{"compound": "Rb2PtBr4", "space_group": "I4/mmm", "method": "r2SCAN+rVV10", "energy above hull [meV/atom]": 48, "cohesive energy [eV/atom]": 3.24, "density [g/cm³]": 4.54, "formation energy with spin-orbit coupling [eV/atom]": -1.268}
{"compound": "Co3S4", "space_group": "Fd-3m", "method": "r2SCAN", "energy above hull [meV/atom]": 0.0, "cohesive energy [eV/atom]": 4.25, "density [g/cm³]": 4.81, "measured": "density 4.8772 g/cm³ (linnaeite, spinel type, 298 K, X-ray diffraction)"}
{"compound": "Sr2GaRuO6", "space_group": "C2/m", "method": "r2SCAN", "energy above hull [meV/atom]": 0.0, "cohesive energy [eV/atom]": 5.27, "density [g/cm³]": 6.18}
{"compound": "KCuP3O9", "space_group": "P1", "method": "r2SCAN", "energy above hull [meV/atom]": 0.0, "cohesive energy [eV/atom]": 5.04, "density [g/cm³]": 2.73}
{"compound": "Hg2AsP2Cl", "space_group": "C2/c", "method": "r2SCAN", "energy above hull [meV/atom]": 26, "cohesive energy [eV/atom]": 2.24, "density [g/cm³]": 6.77, "formation energy with spin-orbit coupling [eV/atom]": -0.269}
{"compound": "FrYSiS4", "space_group": "P212121", "method": "r2SCAN+rVV10", "energy above hull [meV/atom]": 0.0, "density [g/cm³]": 4.12, "formation energy with spin-orbit coupling [eV/atom]": -1.672}
{"compound": "K2BaSiTe4", "space_group": "I-42m", "method": "r2SCAN+rVV10", "energy above hull [meV/atom]": 23, "cohesive energy [eV/atom]": 3.46, "density [g/cm³]": 4.37, "formation energy with spin-orbit coupling [eV/atom]": -1.094}
{"compound": "Rb2KPuCl6", "space_group": "P21/c", "method": "r2SCAN+rVV10", "energy above hull [meV/atom]": 31, "cohesive energy [eV/atom]": 3.82, "density [g/cm³]": 3.38, "formation energy with spin-orbit coupling [eV/atom]": -2.390}
{"compound": "Yb2BeSi2O7", "space_group": "P-421m", "method": "r2SCAN", "energy above hull [meV/atom]": 16, "cohesive energy [eV/atom]": 6.25, "density [g/cm³]": 6.27, "formation energy with spin-orbit coupling [eV/atom]": -3.143}
{"compound": "NaTl5Br6", "space_group": "C2/m", "method": "r2SCAN+rVV10", "energy above hull [meV/atom]": 35, "cohesive energy [eV/atom]": 2.88, "density [g/cm³]": 6.20, "formation energy with spin-orbit coupling [eV/atom]": -0.990}
{"compound": "SrCaAs2O7", "space_group": "P-1", "method": "r2SCAN", "energy above hull [meV/atom]": 0.0, "cohesive energy [eV/atom]": 4.97, "density [g/cm³]": 4.19}
{"compound": "Sr2HoTaO6", "space_group": "P21/c", "method": "r2SCAN", "remark": "4f levels left out", "energy above hull [meV/atom]": 0.0, "density [g/cm³]": 7.32, "formation energy with spin-orbit coupling [eV/atom]": -3.479}
{"compound": "AgAl2O(BO3)2", "space_group": "C2", "method": "r2SCAN", "energy above hull [meV/atom]": 108, "cohesive energy [eV/atom]": 5.92, "density [g/cm³]": 3.20}
{"compound": "Ag2Bi2US6", "space_group": "C2/m", "method": "r2SCAN+rVV10", "energy above hull [meV/atom]": 30, "cohesive energy [eV/atom]": 3.96, "density [g/cm³]": 6.82, "formation energy with spin-orbit coupling [eV/atom]": -0.640}
{"compound": "Cs5CrCl8", "space_group": "Cmmm", "method": "r2SCAN+U+rVV10", "energy above hull [meV/atom]": 89, "density [g/cm³]": 2.75}
{"compound": "Sr2PdSnO6", "space_group": "P21/c", "method": "r2SCAN", "energy above hull [meV/atom]": 31, "cohesive energy [eV/atom]": 4.82, "density [g/cm³]": 6.46, "formation energy with spin-orbit coupling [eV/atom]": -2.024}